Simulation summary

At the r2SCAN+U level, Sr2InMoO6 (P2_1/c, No. 14) shows an rms vibrational amplitude of Mo in the a direction at 298 K of 0.056 angstrom, a square root of the b-axis mean-square displacement of Mo at 298 K of 0.058 angstrom, an rms displacement of Mo along c at 298 K of 0.057 angstrom, an rms vibrational amplitude of O in the a direction at 298 K of 0.088 angstrom, a square root of the b-axis mean-square displacement of O at 298 K of 0.094 angstrom and an rms displacement of O along c at 298 K of 0.091 angstrom. At the r²SCAN level, NiPd2Au (R-3m) shows a nickel 3d occupation number per atom of 8.6, a band center ε_3d − EF of occupied Ni states of -2.41 eV, a palladium 4d occupation number per atom of 9.4, a band center ε_4d − EF of occupied Pd states of -2.73 eV, a gold 5d occupation number per atom of 9.7 and a band center ε_5d − EF of occupied Au states of -4.41 eV. According to r²SCAN, Ti2VCu (P4/mmm, No. 123) has an unsigned quadrupole coupling constant (QCC) of V of 3.74 MHz, a highest V NQR frequency of 0.802 MHz, a Vzz at the Cu nucleus of -2.58 ×10²¹ V/m², an EFG asymmetry parameter η at the Cu site of 0.00, an unsigned quadrupole coupling constant (QCC) of Cu of 13.7 MHz and a highest Cu NQR frequency of 6.85 MHz. At the HISS+SOC level, BaIrRhO6 (P312, No. 149) (uniaxial strain ε = +1% along [0001]) shows a strain energy per atom of 0.418 meV per atom and a tension-positive uniaxial stress of 0.925 GPa.